Mo2Sn3Te10 in No. 12 by PBEsol+DMFT -> linear specific heat coefficient γ 25.76 mJ/(mol K²)
TaVSi in P-62m by PBEsol+DMFT -> linear specific heat coefficient γ 13.317 mJ/(mol K²)
Hf2Nb2Al3 in No. 191 by PBEsol+DMFT -> linear specific heat coefficient γ 15.820 mJ/(mol K²)
Mg4NiZn3 in No. 123 by PBEsol+DMFT -> linear specific heat coefficient γ 7.248 mJ/(mol K²)
Y3Co2Zn in No. 123, (110) facet, 4.7-Å-thick slab by PBEsol+DMFT -> linear specific heat coefficient γ 20.052 mJ/(mol K²)
NbIr2Cu in No. 123 by PBEsol+DMFT -> linear specific heat coefficient γ 2.364 mJ/(mol K²)
TaNbP4 in P1 by PBEsol+DMFT -> linear specific heat coefficient γ 0.552 mJ/(mol K²)
Fe3Al2Ga in P-3m1 by PBEsol+DMFT -> linear specific heat coefficient γ 35.460 mJ/(mol K²)
Sc2RuAu in No. 123 by PBEsol+DMFT -> linear specific heat coefficient γ 5.060 mJ/(mol K²)
V2Mn3CoSi2 in No. 160, (11-20) facet, 3.9-Å-thick slab by PBEsol+DMFT -> linear specific heat coefficient γ 70.072 mJ/(mol K²)
Co2PtNi in No. 139, -2% equibiaxial strain in (100) by PBEsol+DMFT -> linear specific heat coefficient γ 72.48 mJ/(mol K²)
TiW2MoCo8 in No. 156 by PBEsol+DMFT -> linear specific heat coefficient γ 80.47 mJ/(mol K²)
ZrPtNiZn in No. 44 by PBEsol+DMFT -> linear specific heat coefficient γ 7.184 mJ/(mol K²)
Mn2Fe3Al4 in No. 164, at 12 GPa by PBEsol+DMFT -> linear specific heat coefficient γ 71.487 mJ/(mol K²)
MgTi2Mo in No. 123 by PBEsol+DMFT -> linear specific heat coefficient γ 10.052 mJ/(mol K²)
Ni3Pb in No. 221 by PBEsol+DMFT -> linear specific heat coefficient γ 9.452 mJ/(mol K²)
Nb3Zn2In in P4/mmm by PBEsol+DMFT -> linear specific heat coefficient γ 7.926 mJ/(mol K²)
Ni3Ag7 in C2/m by PBEsol+DMFT -> linear specific heat coefficient γ 26.41 mJ/(mol K²)
Co2PdNi2 in No. 12 by PBEsol+DMFT -> linear specific heat coefficient γ 95.60 mJ/(mol K²)
TmNiSb in No. 216, (110) facet, 6.6-Å-thick slab by PBEsol+DMFT -> linear specific heat coefficient γ 2.091 mJ/(mol K²)
NbWB2 in No. 26 by PBEsol+DMFT -> linear specific heat coefficient γ 3.884 mJ/(mol K²)
Ti2VO4 in No. 43 by PBEsol+DMFT -> linear specific heat coefficient γ 50.533 mJ/(mol K²)
PdCo8 in No. 139, +2% equibiaxial strain in (001) by PBEsol+DMFT -> linear specific heat coefficient γ 189.36 mJ/(mol K²)
TiRhCoCu in F-43m by PBEsol+DMFT -> linear specific heat coefficient γ 13.404 mJ/(mol K²)
MgHfNi4 in No. 216, -3.6% equibiaxial strain in (001) by PBEsol+DMFT -> linear specific heat coefficient γ 10.524 mJ/(mol K²)
Ni2Al2Se5 in P-3m1, sheet, 1 layer by PBEsol+DMFT (remark: not the ground state) -> linear specific heat coefficient γ 14.166 mJ/(mol K²)
hcp cobalt (Co), -1.6% axial strain in the [1-100] direction by PBEsol+DMFT -> linear specific heat coefficient γ 12.33 mJ/(mol K²); vs measured: unstrained Co (P63/mmc): Sommerfeld coefficient 4.5 mJ/(mol K²)
CoAl3 in P63/mmc, +2.25% uniaxial strain along [0001] by PBEsol+DMFT -> linear specific heat coefficient γ 1.996 mJ/(mol K²)
CoPt5 in No. 65 by PBEsol+DMFT -> linear specific heat coefficient γ 85.80 mJ/(mol K²)
Ca2IrRhAl in No. 44 by PBEsol+DMFT -> linear specific heat coefficient γ 4.920 mJ/(mol K²)
Rh2Au3Zn4 in No. 164, (0001) facet, 8.2-Å-thick slab by PBEsol+DMFT -> linear specific heat coefficient γ 10.107 mJ/(mol K²)
MnGaAl3 in No. 74, +1.5% equibiaxial strain in (001) by PBEsol+DMFT -> linear specific heat coefficient γ 12.055 mJ/(mol K²)